{"formula": "SrZnOSe", "sg": "#62", "xc": "r²SCAN", "volume [Å³/atom]": 21}
{"formula": "KBa4As3O", "sg": "#140", "xc": "r²SCAN+rVV10", "volume [Å³/atom]": 31}
{"formula": "MgCdZn2Se2S2", "sg": "#5", "xc": "vdW-DF2", "volume [Å³/atom]": 26}
{"formula": "HfZr2Se5S", "sg": "#8", "xc": "r²SCAN+D3(BJ)", "volume [Å³/atom]": 25}
{"formula": "CoGaSe3", "sg": "#31", "case": "non-spin-polarized", "xc": "r²SCAN+rVV10", "volume [Å³/atom]": 21}
{"formula": "NiPdAgIn", "sg": "#47", "xc": "MACE-MPA-0 (machine-learned potential)", "volume [Å³/atom]": 16}
{"formula": "Ba2La4Sb3O2", "sg": "I4/mmm", "xc": "r²SCAN+rVV10", "volume [Å³/atom]": 30}
{"formula": "Zr2AsPTeSe", "sg": "#8", "xc": "r²SCAN", "volume [Å³/atom]": 21}
{"formula": "Mn2Sc2Se5", "sg": "#139", "xc": "r²SCAN+rVV10", "volume [Å³/atom]": 23}
{"formula": "V2NiBe2Si", "sg": "#63", "xc": "r²SCAN", "volume [Å³/atom]": 11}
{"formula": "LaPtZnAl2", "sg": "#129", "xc": "r²SCAN", "volume [Å³/atom]": 20}
{"formula": "Zr2TaSnSe8", "sg": "#6", "xc": "r²SCAN+D3(BJ)", "volume [Å³/atom]": 25}